We ran r2SCAN+D4 on 2H-MoSe2 and found that its cell volume (6 atoms) is 126.3 Å³ and its volume per atom is 21.05 Å³. We ran HSE06+D3 on O4PbTh in Pca21, orthorhombic and found that its unit-cell volume is 332.2 Å³ and its number of atoms in the cell is 24. We ran r2SCAN+rVV10 on GeO2Sn in Pmma, orthorhombic and found that its volume of the unit cell is 123.5 Å³ and its number of formula units Z is 2. When HfPtSe3Te in P3m1 is calculated with rVV10, the volume of the conventional unit cell is 153.6 Å³ and the number of formula units Z is 1. When NiWZr2 in P4/mmm, tetragonal is calculated with MS0, the unit cell volume is 69.51 Å³ and the number of atoms in the cell is 4. We ran DFT (PBE) on Hg2AsF in R3m and found that its cell volume V (hexagonal axes) is 321.4 Å³ and its number of formula units Z is 3. When Pt3Sb5Sn in P2/m, monoclinic is calculated with r2SCAN meta-GGA, the cell volume is 426.8 Å³, the number of formula units Z is 2 and the volume per atom is 23.71 Å³. When HgI4Mg in P-4m2, tetragonal is calculated with vdW-DF2, the cell volume V (6 atoms) is 261.5 Å³ and the volume per atom is 43.58 Å³. We ran DFT-LDA on CaCuFTe in P4/nmm, tetragonal and found that its unit cell volume (Z = 2) is 142.7 Å³. We ran HSE06 hybrid DFT on CeCu3Gd11O24Sr in P1, triclinic and found that its unit cell volume (Z = 1) is 556.0 Å³. When N3TaV2 in P31m, trigonal is calculated with vdW-DF2, the volume of the unit cell is 147.3 Å³ and the number of atoms in the cell is 12. We ran r2SCAN+rVV10 on HfO12Sr4Ti3 in Cmmm, orthorhombic and found that its cell volume V is 494.4 Å³ and its number of formula units Z is 2. When RbSbTe2 in R3m is calculated with PET-OMat-S (machine-learned potential), the unit cell volume (hexagonal axes, 12 atoms) is 463.1 Å³. We ran r2SCAN meta-GGA on Ag5As2NaS8 in Pm, monoclinic and found that its volume of the unit cell is 368.5 Å³, its number of atoms in the cell is 16 and its volume per atom is 23.03 Å³. We ran vdW-DF2 on CaO6Pb2W in I4/m, tetragonal and found that its unit-cell volume (Z = 2) is 307.2 Å³ and its volume per atom is 15.36 Å³. We ran r2SCAN meta-GGA on Cu4IrO4 in Pmmm, orthorhombic and found that its unit cell volume (Z = 8) is 794.2 Å³. When C6H5O3N in P21/m, monoclinic is calculated with r2SCAN+rVV10, the cell volume is 283.2 Å³, the number of formula units Z is 2 and the volume per atom is 9.440 Å³. When AlB3N2P2 in P3m1, trigonal is calculated with PET-OMat-S (machine-learned potential), the unit cell volume (8 atoms) is 80.64 Å³ and the volume per atom is 10.08 Å³. When AlAs2B4P2Sb in Imm2, orthorhombic is calculated with DFT-LDA, the cell volume is 292.7 Å³ and the number of formula units Z is 2. We ran r2SCAN meta-GGA on TiTa4NbGe3 in R3 and found that its unit cell volume (hexagonal axes, Z = 3) is 485.4 Å³. When LiNi5Si3 in P63/mcm, hexagonal is calculated with r2SCAN meta-GGA, the cell volume V (18 atoms) is 194.9 Å³ and the volume per atom is 10.83 Å³. When B2Co6Ge in Immm, orthorhombic is calculated with r2SCAN meta-GGA, the conventional cell volume (Z = 4) is 346.3 Å³. When HgMoTa2 in Fm-3m, cubic is calculated with PET-MAD-S 1.6 (machine-learned potential), the conventional cell volume is 284.2 Å³ and the number of formula units Z is 4. We ran AM05 on rock-salt LaSe in Fm-3m, cubic and found that its unit cell volume is 222.7 Å³ and its number of formula units Z is 4. We ran DFT (PBE) on AlN in F-43m and found that its unit cell volume is 85.34 Å³ and its number of formula units Z is 4. When Cr2F12Mg3 in P21/c, monoclinic is calculated with r2SCAN meta-GGA, the volume of the conventional unit cell is 389.0 Å³ and the number of formula units Z is 2. We ran GFN1-xTB (tight binding) on Co3NiSi8 in R-3m, rhombohedral and found that its unit cell volume (hexagonal axes) is 500.8 Å³, its number of atoms in the cell is 36 and its volume per atom is 13.91 Å³. When Ag6Ca3Si2Sn4 in C2/m, monoclinic is calculated with r2SCAN meta-GGA, the unit cell volume (30 atoms) is 681.4 Å³. We ran DFT (PBEsol) on Fe2Ni9Si in P4/mmm, tetragonal and found that its cell volume is 126.5 Å³ and its number of formula units Z is 1. We ran r2SCAN meta-GGA on La2NSb in Cmcm, orthorhombic and found that its volume of the conventional unit cell is 447.4 Å³, its number of atoms in the cell is 16 and its volume per atom is 27.96 Å³. We ran HSE06 hybrid DFT on PdPtZn10 in C2/m, monoclinic and found that its volume of the conventional unit cell (Z = 2) is 345.8 Å³. We ran MACE-MPA-0 (machine-learned potential) on AgPt2ScO4 in Immm (remark: doubtful: it relaxed to a cell whose proportions differ from the given one's by over 8%) and found that its cell volume is 201.1 Å³ and its number of atoms in the cell is 16.